Calculated properties

Task: estimate the HSE06 result for $\mathrm{Ca_{Hf}}$ in monoclinic HfO$_{2}$ (P2$_{1}$/c, No. 14) (remark: the host may rearrange around Ca_Hf(0); shallow levels aren't counted).
Answer: most positive stable net charge 0 e